* Y2PSe (No. 59): DFT (r2SCAN) unscreened plasma energy of the conduction electrons 4.32 eV, minimum unscreened plasma energy over polarizations 2.97 eV, ħω of the lowest plasmon 1.76 eV, interband absorption edge 2.30 eV, width of the transparent region above the plasmon frequency 0.54 eV, solar absorptivity of the opaque material 54 %
* Zr2Co3Ga (No. 194): DFT (r2SCAN) unscreened plasma energy of the conduction electrons 1.97 eV, minimum unscreened plasma energy over polarizations 1.64 eV, ħω of the lowest plasmon 17.68 eV, solar absorptivity of the opaque material 38 %, fraction of daylight transmitted by a 10-nm-thick film 15 %, hyperbolic bandwidth 0.00 eV
* EuIn2 (No. 194): DFT (r2SCAN) unscreened plasma energy of the conduction electrons 1.79 eV, minimum unscreened plasma energy over polarizations 1.33 eV, ħω of the lowest plasmon 11.37 eV, solar absorptivity of the opaque material 44 %, fraction of daylight transmitted by a 10-nm-thick film 14 %, hyperbolic bandwidth 0.00 eV
* Mg4ZnGa (No. 166): DFT (r2SCAN) unscreened plasma energy of the conduction electrons 6.26 eV, minimum unscreened plasma energy over polarizations 5.94 eV, ħω of the lowest plasmon 1.96 eV, width of the transparent region above the plasmon frequency 0.00 eV, −Re(ε)/Im(ε) at a wavelength of 633 nm 0.05, solar absorptivity of the opaque material 27 %
* Ba3Mg4Ga4 (No. 71): DFT (r2SCAN) unscreened plasma energy of the conduction electrons 2.39 eV, minimum unscreened plasma energy over polarizations 1.88 eV, ħω of the lowest plasmon 10.98 eV, solar absorptivity of the opaque material 44 %, fraction of daylight transmitted by a 10-nm-thick film 20 %, hyperbolic bandwidth 0.00 eV
* MgNi2IrC (No. 123): DFT (r2SCAN) unscreened plasma energy of the conduction electrons 3.71 eV, minimum unscreened plasma energy over polarizations 3.55 eV, ħω of the lowest plasmon 16.29 eV, solar absorptivity of the opaque material 48 %, fraction of daylight transmitted by a 10-nm-thick film 29 %, hyperbolic bandwidth 0.00 eV
* Ca3Au8In (No. 160): DFT (r2SCAN) unscreened plasma energy of the conduction electrons 3.55 eV, minimum unscreened plasma energy over polarizations 3.35 eV, ħω of the lowest plasmon 9.00 eV, −Re(ε)/Im(ε) at a wavelength of 633 nm 0.94, solar absorptivity of the opaque material 31 %, fraction of daylight transmitted by a 10-nm-thick film 37 %
* Ta5Mn (No. 12): DFT (r2SCAN) unscreened plasma energy of the conduction electrons 5.87 eV, minimum unscreened plasma energy over polarizations 4.54 eV, ħω of the lowest plasmon 22.19 eV, solar absorptivity of the opaque material 37 %, fraction of daylight transmitted by a 10-nm-thick film 18 %, hyperbolic bandwidth 0.00 eV
* HfMn4In (F-43m): DFT (r2SCAN) unscreened plasma energy of the conduction electrons 2.09 eV, ħω of the lowest plasmon 14.76 eV, −Re(ε)/Im(ε) at a wavelength of 633 nm 0.07, solar absorptivity of the opaque material 41 %, fraction of daylight transmitted by a 10-nm-thick film 21 %, absorptive part ε2 of the interband dielectric function averaged from 800 to 2500 nm 43
* SrAg2Sb2 (I4/mmm): r2SCAN+rVV10 unscreened plasma energy of the conduction electrons 3.56 eV, minimum unscreened plasma energy over polarizations 3.41 eV, ħω of the lowest plasmon 10.82 eV, solar absorptivity of the opaque material 55 %, fraction of daylight transmitted by a 10-nm-thick film 41 %, hyperbolic bandwidth 0.00 eV
* Zr5TaRh6 (No. 12): DFT (r2SCAN) unscreened plasma energy of the conduction electrons 3.65 eV, minimum unscreened plasma energy over polarizations 2.30 eV, ħω of the lowest plasmon 12.63 eV, solar absorptivity of the opaque material 45 %, fraction of daylight transmitted by a 10-nm-thick film 21 %, hyperbolic bandwidth 0.00 eV
* Mg3ZnGa (No. 12): DFT (r2SCAN) unscreened plasma energy of the conduction electrons 6.57 eV, minimum unscreened plasma energy over polarizations 5.41 eV, ħω of the lowest plasmon 12.10 eV, −Re(ε)/Im(ε) at a wavelength of 633 nm 0.45, solar absorptivity of the opaque material 23 %, fraction of daylight transmitted by a 10-nm-thick film 12 %
* Y10RuAl3 (No. 194): DFT (r2SCAN) unscreened plasma energy of the conduction electrons 1.54 eV, minimum unscreened plasma energy over polarizations 1.30 eV, ħω of the lowest plasmon 12.70 eV, solar absorptivity of the opaque material 43 %, fraction of daylight transmitted by a 10-nm-thick film 22 %, hyperbolic bandwidth 0.00 eV
* YPd3Au4 (No. 71): DFT (r2SCAN) unscreened plasma energy of the conduction electrons 4.36 eV, minimum unscreened plasma energy over polarizations 3.54 eV, solar absorptivity of the opaque material 40 %, fraction of daylight transmitted by a 10-nm-thick film 24 %, hyperbolic bandwidth 0.00 eV, absorptive part ε2 of the interband dielectric function averaged from 800 to 2500 nm 36
* Pr2Co2Al (No. 15): DFT (r2SCAN) unscreened plasma energy of the conduction electrons 1.81 eV, minimum unscreened plasma energy over polarizations 1.52 eV, ħω of the lowest plasmon 12.88 eV, −Re(ε)/Im(ε) at a wavelength of 633 nm 0.11, solar absorptivity of the opaque material 39 %, fraction of daylight transmitted by a 10-nm-thick film 19 %
* Ca2YScSe4 (P2/m): DFT (r2SCAN) unscreened plasma energy of the conduction electrons 3.99 eV, minimum unscreened plasma energy over polarizations 3.21 eV, ħω of the lowest plasmon 1.94 eV, width of the transparent region above the plasmon frequency 0.00 eV, solar absorptivity of the opaque material 60 %, fraction of daylight transmitted by a 10-nm-thick film 86 %